[r2SCAN] BaCa2O3 (P-3m1): volume of the unit cell = 96.30 Å³, number of atoms in the cell = 6, volume per atom = 16.05 Å³
[PBEsol] BiRuAl2O6 (R3): conventional cell volume (hexagonal axes, Z = 3) = 312.9 Å³, volume per atom = 10.43 Å³
[BEEF-vdW] ordered CdSn0.5Si0.5As2 (I-42m): unit cell volume = 441.8 Å³, number of atoms in the cell = 16
[GFN1-xTB (tight binding)] Pt (Fm-3m): cell volume = 69.12 Å³, number of atoms in the cell = 4
[r2SCAN] Ba2Cu(PO4)2 (C2/m): cell volume V (26 atoms) = 416.5 Å³
[PET-MAD-S 1.6 (machine-learned potential)] palmierite-type Sr3V2O8: cell volume (hexagonal axes, 39 atoms) = 547.6 Å³
[r2SCAN] YGaF6 (Fm-3m): cell volume = 533.8 Å³, number of atoms in the cell = 32
[SevenNet-l3i5 (machine-learned potential)] IrNi6 (R-3m): conventional cell volume (hexagonal axes) = 243.5 Å³, number of atoms in the cell = 21, volume per atom = 11.60 Å³
[r2SCAN] La3Rh2AgIn3 (P-62m): cell volume V = 215.6 Å³, number of formula units Z = 1, volume per atom = 23.96 Å³
[MACE-MPA-0 (machine-learned potential)] CrAl5 (P6322): unit-cell volume (12 atoms) = 176.0 Å³
[r2SCAN] ScNbNi6 (Pmm2): unit-cell volume (8 atoms) = 98.08 Å³
[MS2] fluorite CdF2 (Fm-3m): unit cell volume (Z = 4) = 156.8 Å³, volume per atom = 13.07 Å³
[LDA] AsB3O6 (C2): unit-cell volume = 208.9 Å³, number of atoms in the cell = 20, volume per atom = 10.45 Å³
[r2SCAN+rVV10] IrAsTe4 (P2/m): cell volume V (Z = 1) = 154.4 Å³
[HSE06] hexagonal TiB2: unit cell volume (3 atoms) = 25.18 Å³
[vdW-DF] CdCN2 (R-3m): cell volume (hexagonal axes) = 171.0 Å³, number of formula units Z = 3, volume per atom = 14.25 Å³